Computed values

At the r²SCAN level, Pr5Ge3C (space group P63/mcm) shows an atomic volume of 26 Å^3/atom. At the r²SCAN level, the (312) facet of ordered Nb₃In₀.₅Al₀.₅ (space group Pm-3) shows a workfunction of 3.9 eV. At the r2SCAN shifted to the HSE06 gap with spin–orbit coupling level, Cs₄USe₅ (cesium uranium selenide) (space group I4) shows a long-wavelength refractive index of 2.17, a high-frequency relative permittivity of 4.69, a RI at 589 nm of 2.44, an optical anisotropy Δn in the long-wavelength limit of 0.141, a refractive-index anisotropy at 589 nm of 0.010 and a direct-transition absorption onset at α = 1 × 10⁴ cm⁻¹ of 1.70 eV. At the r²SCAN level, the Pt-Ni-Al compound Pt₃Ni₂Al₃ (space group P4mm) shows an a-axis length of 3.894 Å, a lattice parameter c of 7.233 Å, a volumetric mass density of 11.87 g/cm^3, an average distance from each atom to its closest neighbor of 2.506 Å and a mean interatomic distance between nickel and its 12 nearest neighbouring atoms of 2.697 Å. At the r²SCAN level, Bi₆O₁₆P₂Zr (space group C2) shows a NLO coefficient d_powder of 1.06 pm/V, a maximum second-order NLO coefficient d for co-polarized fundamental and SH waves of 1.50 pm/V and a Miller's delta of 0.021 pm/V. According to r²SCAN, V₃GaC (vanadium gallium carbide) (space group Cmcm) has a Δa/a_0 in percent at a ΔV/V_0 of 1% of 0.26, a percent change in lattice parameter b per 1% change in volume of 0.49 and a percent change in lattice parameter c per 1% change in volume of 0.24. At the r2SCAN+rVV10 level, R-3 ZnPtF6(01-12) on P42/mnm MgF2(110) shows an ideal work of separation of 0.331 J/m^2, a d_min (film–substrate) of 2.07 Å and an interface dipole potential step ΔV of 0.167 eV. At the r2SCAN with HSE06 band edges level, GdB2 on diamond(001) (remark: this method failed its lab check; 4f levels left out) shows a Φ_Bn of 4.07 eV and a Φ_Bp of 1.22 eV. According to r2SCAN+rVV10 shifted to the HSE06 gap, ordered Sr₁.₅Ca₀.₅Bi (space group Ibam) has a n_a(589 nm) of 2.98, a b-axis refractive index at 589 nm of 3.12 and a refractive index along the c axis at 589 nm of 2.96. At the r2SCAN with HSE06 band edges level, the O self-interstitial (Oᵢ) in ordered In₁.₇₅Ga₀.₂₅O₃ (space group C2/c) (remark: further charges may be stable) shows a PL band width W(300 K) for electron capture by the +1 state of 0.60 eV. At the r2SCAN+rVV10 level, P₂Se (space group Cm) shows a hole effective mass perpendicular to the bc plane of 0.36 m_0, an effective hole mass parallel to b of 1.3 m_0 and a c-axis hole effective mass of 2.6 m_0. At the r²SCAN level, CaYCo₂Si₄ (calcium yttrium cobalt silicide) (space group Amm2) shows an electric field gradient V_zz at Ca of 1.50 ×10²¹ V/m², an EFG asymmetry (Ca) of 0.27, an unsigned quadrupole coupling constant (QCC) of Ca of 1.48 MHz, a highest ν_NQR(Ca) of 0.314 MHz, an electric field gradient V_zz at Y of 3.68 ×10²¹ V/m² and an EFG asymmetry (Y) of 0.33.